CdZn2PBr3 in Pm; hybrid DFT (HSE06); computed bandgap 2.6 eV
tetragonal Nb2Ti(001) surface in I4/mmm, #139, 9.6 Å thick film; DFT-PBEsol; mean density of states in a window of roughly ±0.2 eV centred on EF 1.079 states/eV per atom
hexagonal ordered Ba0.5Sr0.5AuSi in P-6m2, #187, (1+1) SL; DFT-PBEsol; mean atomic volume 25 Å^3/atom
cubic SnCr6P in Pm-3, #200; vdW-DF-cx; mean atomic volume 12 Å^3/atom
cubic IrCoZrHf in F-43m, #216; DFT (r2SCAN); imaginary part of the interband dielectric function at 3 eV 15; imaginary part of the interband dielectric function at 5 eV 13
triclinic (C10H10N2)(C4O4) in P-1, #2; r²SCAN+rVV10; electron DOS effective mass 14 mₑ; effective density of states at the conduction band edge at 300 K 1.3e+21 cm⁻³; energy separation to the next conduction band 1.27 eV; hole effective mass 16 mₑ; valence band DOS mass 12 mₑ; effective density of states in the valence band at 300 K 1.1e+21 cm⁻³
LaYZn2As2O2 in P4mm; DFT (r2SCAN); F_vib(50 K) 38 meV per atom; F_vib(100 K) 34 meV per atom; F_vib(200 K) 17 meV per atom; F_vib(298 K) -11 meV per atom; F_vib(600 K) -137 meV per atom; F_vib(1000 K) -362 meV per atom
3R-MoS2 in R3m, holes; r²SCAN + spin-orbit coupling (remark: The undoped crystal's own electrons and holes change the coefficient by 10 μV/K or more up to 10¹⁸ per cm³ at 900 K, and the second set's often at heavier doping and lower temperature too. Those values hang on the gap, and on giving electrons and holes the same relaxation time. r2SCAN usually makes a gap too narrow. HSE06 gives these bands a gap of 1.41 eV); maximum PF/τ at 900 K with a Seebeck coefficient of at least 100 μV/K in magnitude 19 ×10¹⁰ W/(m K² s)
Hg3Ag in Cmmm; HISS; lowest zone-centre optic mode frequency (negative when imaginary) 33.36 cm⁻¹
triclinic N2H8Mo4O13; r²SCAN+rVV10; modulus of elasticity in shear 16.3 GPa; elastic modulus (E) 42.4 GPa; negative ratio of transverse to axial strain 0.30; density 3.61 g/cm³; bulk modulus 33.5 GPa; universal anisotropy 1.4
ScAu2Al in Fm-3m; DFT (LDA); modulus of elasticity in shear 24 GPa; elastic modulus (E) 68 GPa
hexagonal Al4Ag6Ca in P-6m2, #187; DFT (r2SCAN); E_f -0.1 eV atom⁻¹
monoclinic C2H6Cd in P2_1/c, #14, [010], [100] shear strain component = +2.25%; HSE06+D3; computed smallest valence-to-conduction band gap at the same k-point 4.968 eV; strain energy Es 0.061 meV per atom; shear stress 0.089 GPa
cubic Cd13Cs in Fm-3c, #226; DFT (r2SCAN); B0 48 GPa
Sc3ZnO in Pm-3m; DFT (r2SCAN); electron-phonon resistivity at 300 K 24 μΩ cm
triclinic C11H12ClNO4 in P-1, #2; r²SCAN+rVV10; formation energy relative to the convex hull 160 meV per atom; atomization energy per atom 4.92 eV atom⁻¹; density 1.59 g/cm³